Calculated properties

| crystal | space group | theory | result |
|---|---|---|---|
| Sn3Se7 | C2/m | r2SCAN+rVV10 | cell volume (40 atoms) 1094 Å³ |
| monoclinic NaOH | P21/m | PBEsol | cell volume (6 atoms) 62.15 Å³ |
| K2CaVCl6 | Fm-3m | r2SCAN+U+rVV10 | cell volume 1070 Å³; number of atoms in the cell 40 |
| In4GaP3Sb2 | R3m | PBEsol | cell volume (hexagonal axes) 835.0 Å³; number of formula units Z 3 |
| Ti3Au | I4/mmm | r2SCAN | cell volume (8 atoms) 133.4 Å³ |
| RbOH·H2O | Cmc21 | r2SCAN+rVV10 | cell volume 275.5 Å³; number of atoms in the cell 24 |
| Ta2MoS6 | Cm | optB86b-vdW | cell volume 337.0 Å³; number of formula units Z 2 |
| Ba2ScTaS6 | P-3m1 | r2SCAN+rVV10 | cell volume (10 atoms) 243.1 Å³; volume per atom 24.31 Å³ |
| zinc-blende AlP | F-43m | PET-OMAD-S+D3(BJ) (machine-learned potential) | cell volume (8 atoms) 159.7 Å³ |
| BaMgPt2In | F222 | r2SCAN | cell volume 468.7 Å³; number of formula units Z 4; volume per atom 23.43 Å³ |
| HfS | Fm-3m | PET-MAD-S 1.6 (machine-learned potential) | cell volume 135.1 Å³; number of atoms in the cell 8; volume per atom 16.89 Å³ |
| CdHgZn2S4 | C2 | HSE06 | cell volume (16 atoms) 362.3 Å³ |